Calculated properties

compound  case  theory  redness (a*)  color coordinate b*  C*$_{ab}$  solar absorptance of a flat surface [%]  daylight transmittance at a film thickness of 10 nm [%]  energy width of the hyperbolic regime [eV]
rock-salt thorium mononitride  wavelength: 633, thickness: 10  r2SCAN  -7  49  49  35  68  0.00